| Formula | Symmetry | System | Theory | Lattice strain Δd/d0 of the (11-20) planes [%] |
|---|---|---|---|---|
| AlSiSb | P3m1 | +3% (11-20) biaxial strain | DFT-r2SCAN | -1.454 |
| LiNbO3-type ZnGeO3 | R3c | -0.8% biaxial strain in the (11-20) plane | DFT-r2SCAN | 0.561 |